Calculated properties

HSE06 + SOC predicts that the GaP/In0.25Ga0.75P interface, pseudomorphic on GaP(001) has an electron barrier from the first layer into the second of -0.063 eV, a hole barrier from the first layer into the second of -0.133 eV, a calculated first layer's gap of 2.218 eV and a calculated second layer's gap of 2.022 eV.
HSE06 + SOC gives AlSb/In0.875Ga0.125As on GaSb(110) an electron barrier from the first layer into the second of -1.457 eV, a hole barrier from the first layer into the second of 0.200 eV, a calculated first layer's gap of 1.433 eV and a calculated second layer's gap of 0.177 eV.
HSE06 + SOC gives the Ge/In0.625Al0.375P interface, pseudomorphic on GaAs(110) (remark: this method failed a lab check: barrier for electrons) an electron barrier from the first layer into the second of 0.206 eV.
a dielectric-dependent hybrid + SOC predicts that the β-Al0.5Ga1.5O3/β-AlGaO3 interface, pseudomorphic on β-AlGaO3(−201) has an electron barrier from the first layer into the second of 0.518 eV, a calculated first layer's gap of 5.650 eV and a calculated second layer's gap of 6.335 eV.
HSE06 + SOC predicts that In0.25Al0.6875Ga0.0625Sb/In0.625Ga0.375As0.4375Sb0.5625 on GaSb(001) has an electron barrier from the first layer into the second of -1.052 eV, a hole barrier from the first layer into the second of -0.033 eV, a calculated first layer's gap of 1.232 eV and a calculated second layer's gap of 0.147 eV.
HSE06 + SOC gives CdSe/Zn0.75Cd0.25Te on GaSb(001) an electron barrier from the first layer into the second of 1.159 eV, a hole barrier from the first layer into the second of -0.822 eV, a calculated first layer's gap of 1.388 eV and a calculated second layer's gap of 1.725 eV.
HSE06 + SOC gives the AlAs0.125P0.125Sb0.75/In0.375Ga0.625P0.4375Sb0.5625 interface, pseudomorphic on InP(110) an electron barrier from the first layer into the second of -0.146 eV, a hole barrier from the first layer into the second of -0.139 eV, a calculated first layer's gap of 1.090 eV and a calculated second layer's gap of 0.805 eV.
HSE06 + SOC gives the Al0.25Ga0.75As0.8125P0.1875/In0.3125Al0.375Ga0.3125As0.8125P0.1875 interface, pseudomorphic on GaAs(110) an electron barrier from the first layer into the second of -0.055 eV, a hole barrier from the first layer into the second of -0.031 eV, a calculated first layer's gap of 1.742 eV and a calculated second layer's gap of 1.655 eV.
HSE06 + SOC predicts that the In0.25Al0.75Sb/InAs0.75Sb0.25 interface, pseudomorphic on InAs(001) has an electron barrier from the first layer into the second of -1.283 eV, a hole barrier from the first layer into the second of 0.120 eV, a calculated first layer's gap of 1.226 eV and a calculated second layer's gap of 0.063 eV.
a dielectric-dependent hybrid + SOC gives the β-AlIn0.25Ga0.75O3/β-In0.25Ga1.75O3 interface, pseudomorphic on β-Ga2O3(−201) an electron barrier from the first layer into the second of -0.661 eV, a calculated first layer's gap of 5.746 eV and a calculated second layer's gap of 4.871 eV.
HSE06 + SOC gives the GaAs/GaAs0.375P0.625 interface, pseudomorphic on GaAs0.375P0.625(001) an electron barrier from the first layer into the second of 0.203 eV, a hole barrier from the first layer into the second of 0.407 eV, a calculated first layer's gap of 1.428 eV and a calculated second layer's gap of 2.037 eV.
HSE06 + SOC predicts that the MgS0.625Se0.375/MgS0.5Se0.4375Te0.0625 interface, pseudomorphic on InP(001) has an electron barrier from the first layer into the second of -0.040 eV, a hole barrier from the first layer into the second of -0.388 eV, a calculated first layer's gap of 3.826 eV and a calculated second layer's gap of 3.398 eV.